DFT results

With r²SCAN+rVV10, we obtain for Sn$_{6}$As$_{5}$ (#12) an energy above hull of 93 meV/atom, a cohesive energy of 3.28 eV/atom, a states at Fermi level of 0.37 per eV per atom, an unenhanced Sommerfeld coefficient of 9.6 mJ/(mol K²), a density of 6.37 g/cm³ and a formation energy with spin-orbit coupling of 0.008 eV/atom.

Calculations on VPt2SSe5 (P3m1) (on the lattice of TaPt2SSe5) with PBEsol+DMFT yield an electronic heat capacity coefficient γ of 41.607 mJ/(mol K²).

Calculations on CoPt (#166) (P = 9 GPa) with PBEsol+DMFT yield an electronic heat capacity coefficient γ of 40.78 mJ/(mol K²).

Calculations on La$_{5}$Mg (#189) with r2SCAN meta-GGA yield an energy above hull of 46 meV/atom, a cohesive energy of 3.57 eV/atom, a states at Fermi level of 1.47 per eV per atom, an unenhanced Sommerfeld coefficient of 20.82 mJ/(mol K²) and a density of 5.72 g/cm³.

Calculations on HfTa$_{4}$Fe$_{5}$ (#123) with r2SCAN meta-GGA yield an energy above hull of 71 meV/atom, a cohesive energy of 6.22 eV/atom, a states at Fermi level of 0.60 per eV per atom, an unenhanced Sommerfeld coefficient of 14.0 mJ/(mol K²), a density of 13.45 g/cm³ and a formation energy with spin-orbit coupling of -0.078 eV/atom.

Calculations on Ti$_{4}$C$_{5}$ (#87) with PBEsol+DMFT yield an electronic heat capacity coefficient γ of 7.974 mJ/(mol K²).

Calculations on Na$_{5}$Er$_{4}$Si$_{4}$O$_{16}$F (#82) with r2SCAN meta-GGA yield a vibrational entropy (50 K) of 36 J/(mol K), a vibrational entropy (100 K) of 153 J/(mol K), a vibrational entropy (200 K) of 396 J/(mol K), a vibrational entropy (298 K) of 597 J/(mol K), a vibrational entropy (600 K) of 1032 J/(mol K) and a vibrational entropy (1000 K) of 1389 J/(mol K).

Calculations on V$_{3}$B$_{3}$C (#63) with r2SCAN meta-GGA yield an energy above hull of 21 meV/atom, a cohesive energy of 6.51 eV/atom, a states at Fermi level of 0.37 per eV per atom, an unenhanced Sommerfeld coefficient of 6.02 mJ/(mol K²) and a density of 5.52 g/cm³.

Calculations on Y$_{2}$AgAu$_{2}$ (#127) with r2SCAN meta-GGA yield an energy above hull of 26 meV/atom, a cohesive energy of 4.33 eV/atom, a states at Fermi level of 0.70 per eV per atom, an unenhanced Sommerfeld coefficient of 8.30 mJ/(mol K²), a density of 9.86 g/cm³ and a formation energy with spin-orbit coupling of -0.773 eV/atom.

With r²SCAN+rVV10, we obtain for Y$_{5}$Bi$_{4}$Sb (#87) an energy above hull of 2 meV/atom, a cohesive energy of 4.66 eV/atom, a states at Fermi level of 0.12 per eV per atom, an unenhanced Sommerfeld coefficient of 2.8 mJ/(mol K²), a density of 7.55 g/cm³ and a formation energy with spin-orbit coupling of -1.179 eV/atom.

Calculations on WPt$_{6}$Ga (#123) with r2SCAN meta-GGA yield an energy above hull of 60 meV/atom, a cohesive energy of 5.94 eV/atom, a states at Fermi level of 0.58 per eV per atom, an unenhanced Sommerfeld coefficient of 10.88 mJ/(mol K²) and a density of 19.47 g/cm³.

With r2SCAN meta-GGA, we obtain for V$_{23}$C$_{6}$ (#225) a vibrational entropy (50 K) of 20 J/(mol K), a vibrational entropy (100 K) of 116 J/(mol K), a vibrational entropy (200 K) of 371 J/(mol K), a vibrational entropy (298 K) of 589 J/(mol K), a vibrational entropy (600 K) of 1041 J/(mol K) and a vibrational entropy (1000 K) of 1398 J/(mol K).

With PBEsol+DMFT, we obtain for Ta$_{3}$NbRu$_{3}$Co (#38) an electronic heat capacity coefficient γ of 20.920 mJ/(mol K²).

With PET-OMAD-S (machine-learned potential), we obtain for Ca2WSeO8 (I-4) a mean linear thermal expansion coefficient at 300 K of 15.07 10⁻⁶/K, a mean Grüneisen parameter at 300 K of 1.528, a heat capacity at constant pressure at 300 K of 229.3 J/(mol K) and an entropy at 298.15 K of 242.8 J/(mol K).

Calculations on U2RuC2 (I4/mmm) with r2SCAN meta-GGA yield an isochoric heat capacity (50 K) of 33.0 J/(mol K), an isochoric heat capacity (100 K) of 63.0 J/(mol K), an isochoric heat capacity (200 K) of 93.0 J/(mol K), an isochoric heat capacity (298 K) of 107.0 J/(mol K), an isochoric heat capacity (600 K) of 119.5 J/(mol K) and an isochoric heat capacity (1000 K) of 123.0 J/(mol K).

Calculations on a-(SiO$_{2}$)$_{0.667}$(Na$_{2}$O)$_{0.233}$(K$_{2}$O)$_{0.1}$ with r²SCAN+rVV10 (remark: a learned potential made the glass; the cells have voids) yield a vibrational entropy at 300 K of 2.35 k_B per atom and a zero-point energy of 83.2 meV/atom.